Computed values

Formula	Space group	System	Method	Remark	Result
Bi₃O₇As	R3m	holes	HSE06+SOC	-	Seebeck coefficient S at T = 900 K and doping concentration 1e+18 cm⁻³ 806 μV/K; Seebeck coefficient S at T = 900 K and doping concentration 1e+19 cm⁻³ 607 μV/K; Seebeck coefficient S at T = 900 K and doping concentration 1e+20 cm⁻³ 409 μV/K; Seebeck coefficient S at T = 900 K and doping concentration 1e+21 cm⁻³ 211 μV/K
RhBa₂TeO₆	R-3m	electron transport	HSE06+SOC	-	Seebeck coefficient S at T = 900 K and doping concentration 1e+18 cm⁻³ -771 μV/K; Seebeck coefficient S at T = 900 K and doping concentration 1e+19 cm⁻³ -581 μV/K; Seebeck coefficient S at T = 900 K and doping concentration 1e+20 cm⁻³ -383 μV/K; Seebeck coefficient S at T = 900 K and doping concentration 1e+21 cm⁻³ -188 μV/K
SmNaSe₂	R-3m	holes	HSE	-	Seebeck coefficient S at T = 900 K and doping concentration 1e+18 cm⁻³ 746 μV/K; Seebeck coefficient S at T = 900 K and doping concentration 1e+19 cm⁻³ 548 μV/K; Seebeck coefficient S at T = 900 K and doping concentration 1e+20 cm⁻³ 351 μV/K; Seebeck coefficient S at T = 900 K and doping concentration 1e+21 cm⁻³ 162 μV/K
Sr4SnS5	I4	holes	HSE06+SOC	-	Seebeck coefficient S at T = 900 K and doping concentration 1e+18 cm⁻³ 689 μV/K; Seebeck coefficient S at T = 900 K and doping concentration 1e+19 cm⁻³ 490 μV/K; Seebeck coefficient S at T = 900 K and doping concentration 1e+20 cm⁻³ 290 μV/K; Seebeck coefficient S at T = 900 K and doping concentration 1e+21 cm⁻³ 76 μV/K
YSbSe₃	P2₁/m	holes	HSE06+SOC	-	Seebeck coefficient S at T = 900 K and doping concentration 1e+18 cm⁻³ 611 μV/K; Seebeck coefficient S at T = 900 K and doping concentration 1e+19 cm⁻³ 416 μV/K; Seebeck coefficient S at T = 900 K and doping concentration 1e+20 cm⁻³ 226 μV/K; Seebeck coefficient S at T = 900 K and doping concentration 1e+21 cm⁻³ 78 μV/K
Ga₂CaAs₂	P6₃/mmc	holes	r2SCAN+SOC	The undoped crystal's own electrons and holes change the coefficient by 10 μV/K or more up to 10¹⁸ per cm³ at 600 K and up to 10¹⁹ at 900 K, and the second set's often at heavier doping and lower temperature too. Those values hang on the gap, and on giving electrons and holes the same relaxation time. r2SCAN usually makes a gap too narrow. HSE06 gives these bands a gap of 0.47 eV	Seebeck coefficient S at T = 900 K and doping concentration 1e+18 cm⁻³ 25 μV/K; Seebeck coefficient S at T = 900 K and doping concentration 1e+19 cm⁻³ 145 μV/K; Seebeck coefficient S at T = 900 K and doping concentration 1e+20 cm⁻³ 95 μV/K
KBePO₄ (potassium beryllium phosphate)	Pna2₁	holes	r2SCAN+SOC	-	Seebeck coefficient S at T = 900 K and doping concentration 1e+18 cm⁻³ 807 μV/K; Seebeck coefficient S at T = 900 K and doping concentration 1e+19 cm⁻³ 608 μV/K; Seebeck coefficient S at T = 900 K and doping concentration 1e+20 cm⁻³ 410 μV/K; Seebeck coefficient S at T = 900 K and doping concentration 1e+21 cm⁻³ 216 μV/K
TlK	P6₃/mmc	electron transport	r2SCAN+SOC	The undoped crystal's own electrons and holes change the coefficient by 10 μV/K or more up to 10¹⁹ per cm³ at 300 K, up to 10²⁰ at 600 K and up to 10²⁰ at 900 K, and the second set's often at heavier doping and lower temperature too. Those values, of which some even have their sign reversed, hang on the overlap, and on giving electrons and holes the same relaxation time. r2SCAN can close a real gap	Seebeck coefficient S at T = 900 K and doping concentration 1e+18 cm⁻³ -2 μV/K; Seebeck coefficient S at T = 900 K and doping concentration 1e+19 cm⁻³ -7 μV/K; Seebeck coefficient S at T = 900 K and doping concentration 1e+20 cm⁻³ -56 μV/K; Seebeck coefficient S at T = 900 K and doping concentration 1e+21 cm⁻³ -131 μV/K
Sn₃Ba₄O₁₀	I4/mmm	electron transport	HSE06+SOC	-	Seebeck coefficient S at T = 900 K and doping concentration 1e+18 cm⁻³ -506 μV/K; Seebeck coefficient S at T = 900 K and doping concentration 1e+19 cm⁻³ -309 μV/K; Seebeck coefficient S at T = 900 K and doping concentration 1e+20 cm⁻³ -126 μV/K
K₂SbF₅ (potassium pentafluoroantimonate(III))	Cmcm	holes	HSE06+SOC	The holes are so heavy that they may hop rather than move in bands, which the calculation assumes	Seebeck coefficient S at T = 900 K and doping concentration 1e+18 cm⁻³ 816 μV/K; Seebeck coefficient S at T = 900 K and doping concentration 1e+19 cm⁻³ 618 μV/K; Seebeck coefficient S at T = 900 K and doping concentration 1e+20 cm⁻³ 419 μV/K; Seebeck coefficient S at T = 900 K and doping concentration 1e+21 cm⁻³ 218 μV/K
KI (potassium iodide)	Fm-3m	holes	r2SCAN+SOC	-	Seebeck coefficient S at T = 900 K and doping concentration 1e+18 cm⁻³ 767 μV/K; Seebeck coefficient S at T = 900 K and doping concentration 1e+19 cm⁻³ 569 μV/K; Seebeck coefficient S at T = 900 K and doping concentration 1e+20 cm⁻³ 372 μV/K; Seebeck coefficient S at T = 900 K and doping concentration 1e+21 cm⁻³ 187 μV/K
SrZrO₃ (SZO)	Imma	electron transport	HSE06+SOC	-	Seebeck coefficient S at T = 900 K and doping concentration 1e+18 cm⁻³ -641 μV/K; Seebeck coefficient S at T = 900 K and doping concentration 1e+19 cm⁻³ -444 μV/K; Seebeck coefficient S at T = 900 K and doping concentration 1e+20 cm⁻³ -257 μV/K; Seebeck coefficient S at T = 900 K and doping concentration 1e+21 cm⁻³ -131 μV/K